Computed values

Crystal	Symmetry	Case	Theory	Remark	Result
Ge4 La2 Pd1 Zn3	P-4m2, no. 115	-	r²SCAN	-	density 7.38 g/cm³
LiYPdGe	F-43m	-	LDA	-	lowest optical phonon at the zone centre (negative if imaginary) 141.3 cm⁻¹
BaCdP2O7	P-1	-	r²SCAN	-	mean Bader basin volume (Ba) 23.8 Å³; mean Bader basin volume (Cd) 14.6 Å³; mean Bader basin volume (P) 2.8 Å³; mean Bader basin volume (O) 15.1 Å³
La8 Ru1 Sn2	C2/m, no. 12	-	r²SCAN	-	resistivity times mean free path along worst axis 33.9 ×10⁻¹⁶ Ω m²
C26H20B2Cl2N4O4	P-1	-	r2SCAN+rVV10	-	gap slope with pressure -73.9 meV/GPa; computed gap slope with log volume 0.91 eV; computed least direct gap slope with log volume 0.93 eV; hydrostatic bulk modulus 12.3 GPa
Mo2 Rh3 Ru1 Si2	I4mm, no. 107	-	r2SCAN+SOC	-	formation energy -0.48 eV per atom
Nb3Ta on amorphous ZrO2	-	-	r2SCAN with HSE06 band edges	a learned potential made the glass; doubtful	hole barrier 3.98 eV
Bi4 Te7 V1	P-3m1, no. 164	-	r2SCAN+rVV10	-	rms displacement along one axis at 298 K (Bi) 0.120 Å; rms displacement along one axis at 298 K (V) 0.100 Å; rms displacement along one axis at 298 K (Te) 0.107 Å
CsK2Bi	Fm-3m	-	r2SCAN+rVV10 shifted to the HSE06 gap	-	refractive index at long wavelengths 2.76; electronic permittivity 7.61; refractive index at 589 nm 3.40; onset of direct absorption at 1 per μm 1.11 eV; computed onset above band gap 0.04 eV; onset of direct absorption at 10 per μm 1.80 eV
F1 Ga1 Pt2 Se5	Cm, no. 8	-	r2SCAN+rVV10	-	net magnetic moment 0.00 μB per atom
Zr2CoAs2	P63/mmc	-	r²SCAN	-	volume 17.4 Å³ per atom
La2 Ni1 O6 Pt1	C2/m, no. 12	spins up-up-down	HSE	doubtful: the k-mesh, or the interpolation on it, may be too coarse	energy relative to the parallel start -6.581 meV per Ni atom
Ni1 O24 P6 Sn2 Ti3	R3, no. 146	-	r2SCAN+U and HSE06	signs depend on the cell's orientation	piezoelectric strain coefficient (d11) -0.1 pC/N; piezoelectric strain coefficient (d14) 0.0 pC/N; piezoelectric strain coefficient (d15) -5.2 pC/N; piezoelectric strain coefficient (d22) 0.5 pC/N; piezoelectric strain coefficient (d31) -2.4 pC/N; piezoelectric strain coefficient (d33) -4.4 pC/N
MgGaAsO	Pca21	-	r²SCAN	-	static dielectric constant 12.2
As3 Ga4 In4 Sb5	Pmm2, no. 25	Se(As) (site 3 of 3), 1 in 6	r²SCAN	doubtful	lattice constant c 24.68 Å
Cd1 Cu2 S2 Se2 Zr1	Fmm2, no. 42	-	GGA-PBEsol	-	formation energy -0.66 eV per atom